First-principles data

Fm-3m CoSi2(111) on P63/mmc Al5C3N(0001) was studied in r²SCAN+rVV10 with HSE06 band edges (remark: this method failed a lab check: a barrier's change between two metals on one substrate), where its barrier height Φ$_{Bn}$ equals 0.897 eV and its barrier height Φ$_{Bp}$ equals 1.40 eV.
Interstitial La in La6WO12 (space group R-3) was studied in r²SCAN with HSE06 band edges (remark: further charges may be stable), where its ε(3+/2+) − E$_v$ equals 3.06 eV, its E$_c$ − ε(3+/2+) equals 1.51 eV, its ε(2+/0) − E$_v$ equals 3.36 eV and its E$_c$ − ε(2+/0) equals 1.21 eV.
Within r²SCAN, BaAlSi4O3N5 (space group Cmc21) (at 600 K) is found to have a lattice heat conductivity of 2.2 W/(m·K), a k$_L$ (no isotope scattering) of 2.2 W/(m·K), a lattice thermal conductivity at a grain size of 100 nm of 2.1 W/(m·K), a thermal diffusivity of the lattice of 0.80 mm²/s, an isochoric volumetric heat capacity of 2.72 MJ/(m³ K) and a heat-capacity-weighted phonon–phonon linewidth in per cent of frequency of 4.4.
GeTa$_2$ (space group Pnma) was studied in r²SCAN, where its elastic modulus c$_{44}$ equals 122 GPa, its elastic modulus c$_{55}$ equals 89.9 GPa and its elastic modulus c$_{66}$ equals 163 GPa.